Calculated properties

DFT-r2SCAN predicts that BaLaAu2Sn2 (P-3m1) has a net spin moment (with spin-orbit coupling) of 0.66 μB per formula unit.

DFT-r2SCAN predicts that the Pd-Pt-Au compound Pd3Pt3Au2 (C2/m) has a net spin moment (with spin-orbit coupling) of 0.00 μB per formula unit.

DFT-r2SCAN gives the Hf-Zr-Ni compound HfZrNi10 (Pmmm) a net spin moment (with spin-orbit coupling) of 3.14 μB per formula unit.

DFT-r2SCAN predicts that Rb4NaPu3O12 (Im-3m) has a net spin moment (with spin-orbit coupling) of 2.74 μB per formula unit.

r²SCAN+rVV10 gives Y6Te3Se2 (R-3m) a net spin moment (with spin-orbit coupling) of 0.54 μB per formula unit.

DFT-r2SCAN predicts that the Hf-Ni-Ga compound Hf3Ni8Ga (R3m) has a net spin moment (with spin-orbit coupling) of 0.39 μB per formula unit.

DFT-r2SCAN predicts that the cesium gold fluoride Cs7Au4F (C2/m) has a net spin moment (with spin-orbit coupling) of 0.80 μB per formula unit.

DFT-r2SCAN predicts that the Sc-Cu-Sn compound Sc6Cu2Sn (Immm) has a net spin moment (with spin-orbit coupling) of 0.29 μB per formula unit.